Crystal & Space group & Theory & Remark & Magnetic moment [μB per formula unit] \\
\hline
Lu₁₆NbO₆₄V₁₅ & #119 & DFT-r2SCAN & - & 0.00 \\
Zn2NCl & Pna21 & DFT-r2SCAN & - & 0.00 \\
AlNi₉Zn₂ & #123 & DFT-r2SCAN & - & 3.78 \\
CdCuNa & #74 & DFT-r2SCAN & - & 0.00 \\
Nd₃O₇Ta & #63 & r²SCAN+rVV10 & 4f moments left out & 0.00 \\
CaCo₅Ni₅Zr & #35 & DFT-PBE & another spin order may be lower & 8.12 \\
AuBr₄Rb & #15 & DFT-PBE & - & 0.00 \\
TaAsTe & Immm & r²SCAN+rVV10 & - & 0.00 \\
Bi₈Ni₈O₂₃ & #26 & r²SCAN+U & - & 0.00 \\
TaWIr3Co3 & Amm2 & DFT-r2SCAN & another spin order may be lower & 2.78 \\
CsO₄Re & #88 & DFT-r2SCAN & - & 0.00 \\
MnO₄Se & #62 & r²SCAN+rVV10 & not the ground state & 5.00 \\
IrTi₃ & #225 & DFT-r2SCAN & - & 0.00 \\
Al₄MnNiO₉ & #9 & r²SCAN+U & the magnetic order is undecided & 1.00 \\
H₆InMnV & #149 & DFT-PBEsol & another spin order may be lower & 0.97 \\
zircon DyO₄V & - & DFT-PBE & 4f moments left out & 0.00 \\